Simulation summary

MnFe2B4 (Immm) by r²SCAN => volume of the unit cell (Z = 2) 111.0 Å³
TiTaTe4 (P2/c) by r2SCAN+rVV10 => unit cell volume (12 atoms) 328.4 Å³